r²SCAN run on AgCl6MnTl2 [I4/m] finished: mean field temperature = 450 K, Curie Weiss temperature = 450 K, magnon bandwidth = 77 meV